First-principles data

Fe2Mn [Immm]
functional: v2-sregTM
remark: not the ground state; doubtful
magnetic moment: 2.03 μB per formula unit

AgCd2InS4 [Cm]
functional: DFT (r2SCAN)
net moment per formula unit: 0.00 μB

tin niobium oxide Sn7Nb4O24 [No. 12]
functional: DFT (r2SCAN)
magnetic moment per formula unit: 0.00 μB

LT-PtTiGe
functional: DFT (r2SCAN)
net magnetic moment: 0.00 μB per formula unit